AlInB2P4 [Pmm2, orthorhombic] by PET-OMat-S (machine-learned potential) → volume of the conventional unit cell 135.9 Å³, number of formula units Z 1
TiAs4 [Cmmm, orthorhombic] by HSE06+D3(BJ) → cell volume V (10 atoms) 183.9 Å³
La3GeS2 [C2/c, monoclinic] by r²SCAN → unit cell volume (24 atoms) 658.3 Å³
PtTaSi [P-62m, hexagonal] by SevenNet-l3i5 (machine-learned potential) → conventional cell volume (9 atoms) 138.6 Å³
MgCa2BaSi2O8 [P-3m1, trigonal] by SevenNet-0 (machine-learned potential) → volume of the conventional unit cell 179.5 Å³, number of atoms in the cell 14
C40 TaGe2 by r²SCAN → volume of the conventional unit cell (9 atoms) 144.3 Å³, volume per atom 16.03 Å³
ordered W0.5Mo0.5Te2 [Pmma, orthorhombic] by rev-vdW-DF2 → volume of the unit cell 305.0 Å³, number of atoms in the cell 12, volume per atom 25.42 Å³
MoTi3 [I4/mmm, tetragonal] by GGA-PBEsol → unit cell volume (8 atoms) 127.6 Å³
CaSnP2O8 [C2/m] by GGA-PBEsol → unit-cell volume 303.7 Å³, number of atoms in the cell 24
C51S [R3, rhombohedral] by HSE → volume of the conventional unit cell (hexagonal axes) 897.0 Å³, number of atoms in the cell 156, volume per atom 5.750 Å³
Ta2TiC2 [Immm, orthorhombic] by r²SCAN → unit cell volume (Z = 2) 127.2 Å³
LaAl [Pm-3m, cubic] by r²SCAN → volume of the conventional unit cell 55.38 Å³, number of atoms in the cell 2
La2O2ClI [P4mm] by GGA-PBEsol → cell volume 132.4 Å³, number of formula units Z 1
Al3In4N6As [R3m, rhombohedral] by HSE12 → volume of the conventional unit cell (hexagonal axes, 42 atoms) 617.6 Å³
AlInCaF6 [P312, trigonal] by DFT-LDA → volume of the unit cell (Z = 1) 141.8 Å³, volume per atom 15.75 Å³
GaMg6LiTe8 [F-43m, cubic] by r²SCAN+rVV10 → unit cell volume (64 atoms) 2074 Å³, volume per atom 32.40 Å³